1. Hf3In2 (R-3m): SCAN+rVV10 conventional cell volume (hexagonal axes) 315.1 Å³, number of atoms in the cell 15